DFT results

[r²SCAN] Pb3Ho2Sn3S12 (Pmc21) (remark: 4f levels left out): convex hull distance ΔE_hull = 8 meV atom⁻¹, theoretical density = 6.10 g/cc, formation energy per atom including spin-orbit coupling = -0.987 eV per atom; vs expt.: Pb3Ho2Sn3S12 (orthorhombic): density = 6.222 g/cm³ (calculated from X-ray cell)
[HSE] HgMnS2 (Pna21): calculated bandgap energy = 2.02 eV